First-principles data

1. Sc3GaTe2 (C2/m): r2SCAN Im ε_inter at ħω = 0.5 eV 22, Im ε_inter at ħω = 0.75 eV 23, Im ε_inter at ħω = 1 eV 22, Im ε_inter at ħω = 1.25 eV 18, Im ε_inter at ħω = 1.5 eV 16, Im ε_inter at ħω = 2 eV 11
2. TiGa2Al (I-4m2, tetragonal): r2SCAN Im ε_inter at ħω = 3 eV 23, Im ε_inter at ħω = 5 eV 17
3. Sc4Ni2GaGe4 (C2/m, monoclinic): r2SCAN Im ε_inter at ħω = 3 eV 15, Im ε_inter at ħω = 5 eV 9.3
4. Fe2Rh4ZnAl (P4/mmm, tetragonal): r2SCAN Im ε_inter at ħω = 3 eV 20, Im ε_inter at ħω = 5 eV 6.1
5. ordered Mg2.5Zn0.5Cu2 (P4/mmm, tetragonal): r2SCAN Im ε_inter at ħω = 0.5 eV 36, Im ε_inter at ħω = 0.75 eV 33, Im ε_inter at ħω = 1 eV 21, Im ε_inter at ħω = 1.25 eV 26, Im ε_inter at ħω = 1.5 eV 38, Im ε_inter at ħω = 2 eV 16
6. TiCoPdSn (I-4m2, tetragonal): r2SCAN Im ε_inter at ħω = 3 eV 22, Im ε_inter at ħω = 5 eV 10
7. SnSbTeSe2 (P21/m, monoclinic): r2SCAN+rVV10 Im ε_inter at ħω = 0.5 eV 20, Im ε_inter at ħω = 0.75 eV 11, Im ε_inter at ħω = 1 eV 9.7, Im ε_inter at ħω = 1.25 eV 7.3, Im ε_inter at ħω = 1.5 eV 5.0, Im ε_inter at ħω = 2 eV 13
8. ScAu8Zn2 (C2/m, monoclinic): r2SCAN Im ε_inter at ħω = 0.5 eV 78, Im ε_inter at ħω = 0.75 eV 46, Im ε_inter at ħω = 1 eV 48, Im ε_inter at ħω = 1.25 eV 45, Im ε_inter at ħω = 1.5 eV 41, Im ε_inter at ħω = 2 eV 22
9. antiperovskite Nd3SnN (Pm-3m, cubic): r2SCAN+rVV10 Im ε_inter at ħω = 3 eV 13, Im ε_inter at ħω = 5 eV 9.8
10. Ag5Au2Al (Pbam, orthorhombic): r2SCAN Im ε_inter at ħω = 3 eV 2.9, Im ε_inter at ħω = 5 eV 4.2
11. Zr4TaIn3 (I4/mmm, tetragonal): r2SCAN Im ε_inter at ħω = 0.5 eV 42, Im ε_inter at ħω = 0.75 eV 44, Im ε_inter at ħω = 1 eV 32, Im ε_inter at ħω = 1.25 eV 34, Im ε_inter at ħω = 1.5 eV 35, Im ε_inter at ħω = 2 eV 29
12. Zr3Cu4Sn2 (P-62m, hexagonal): r2SCAN Im ε_inter at ħω = 3 eV 13, Im ε_inter at ħω = 5 eV 11
13. TiTa3Fe4 (P4/mmm): r2SCAN Im ε_inter at ħω = 0.5 eV 40, Im ε_inter at ħω = 0.75 eV 21, Im ε_inter at ħω = 1 eV 23, Im ε_inter at ħω = 1.25 eV 26, Im ε_inter at ħω = 1.5 eV 26, Im ε_inter at ħω = 2 eV 25
14. SrCaZnSn (F-43m, cubic): r2SCAN Im ε_inter at ħω = 0.5 eV 95, Im ε_inter at ħω = 0.75 eV 68, Im ε_inter at ħω = 1 eV 39, Im ε_inter at ħω = 1.25 eV 48, Im ε_inter at ħω = 1.5 eV 19, Im ε_inter at ħω = 2 eV 15
15. ordered Ba0.75Sr0.25Zn2 (P3m1, trigonal): r2SCAN Im ε_inter at ħω = 3 eV 12, Im ε_inter at ħω = 5 eV 4.0
16. Sc3Pd2Au2 (C2/m, monoclinic): r2SCAN Im ε_inter at ħω = 0.5 eV 74, Im ε_inter at ħω = 0.75 eV 49, Im ε_inter at ħω = 1 eV 40, Im ε_inter at ħω = 1.25 eV 20, Im ε_inter at ħω = 1.5 eV 16, Im ε_inter at ħω = 2 eV 12